DFT results

At the DFT (r2SCAN) level, hexagonal Cr2SbTe in P-6m2 (remark: another spin order may be lower) shows a magnetic moment of 6.87 μB/formula unit. At the r2SCAN+U level, V5OF8 in Immm (remark: the magnetic order is undecided) shows a total magnetic moment of 3.00 μB/formula unit. According to DFT (r2SCAN), cubic Al2Ni6Zr3 in Im-3m has a magnetic moment of 0.00 μB/formula unit. According to r2SCAN+U, rhombohedral MoCr3Mn2O8 in R-3m (remark: the magnetic order is undecided) has a total magnetic moment per formula unit of 6.00 μB. At the DFT (r2SCAN) level, L10 PtCr shows a magnetic moment of 0.00 μB/formula unit. According to DFT (r2SCAN), antiperovskite InCo3N has a total spin moment of 3.29 μB/formula unit. At the r2SCAN+rVV10 level, tetragonal Tl2Pm3Ca3ON in P4mm (remark: 4f moments left out) shows a total spin moment of 0.00 μB per formula unit. At the r2SCAN+rVV10 level, orthorhombic Al8Rh2Fe in Immm (remark: not the ground state) shows a total magnetic moment per formula unit of 1.37 μB. At the DFT (r2SCAN) level, orthorhombic MoNbZr2N4 in Pmn2_1 shows a net magnetic moment of 0.00 μB/formula unit. At the DFT (PBEsol) level, trigonal Cu3Au4Co in P3m1 (remark: another spin order may be lower) shows a total magnetic moment of 1.71 μB per formula unit. According to DFT (r2SCAN), cubic PdTlCl3 in Pm-3m has a magnetic moment of 0.00 μB per formula unit. At the DFT (r2SCAN) level, monoclinic Ag2NiBa6 in P2_1/c shows a total spin moment of 0.64 μB per formula unit.